Calculated properties

We ran DFT-r2SCAN on Au2PSe (R-3m) and found that its unit cell volume (hexagonal axes) is 224.1 Å³ and its number of formula units Z is 3. We ran DFT-r2SCAN on Bi2Ga2Pt4Zr3Hf (C2) and found that its volume of the conventional unit cell is 510.6 Å³ and its number of atoms in the cell is 24. We ran MACE-MPA-0 (machine-learned potential) on Zn4Se3O (Cm) and found that its cell volume V is 324.9 Å³, its number of formula units Z is 2 and its volume per atom is 20.31 Å³. We ran r²SCAN+U on ULi2F6 (P-31m) and found that its unit cell volume is 108.5 Å³ and its number of formula units Z is 1.